1. Nd2HgO4 (C2/m, #12), (311) surface, terminated by 0.5 O (out of NdO) over half a layer of Hg, O, NdO0.5 (out of NdO) and NdO: r2SCAN surface formation energy 0.9 J/m2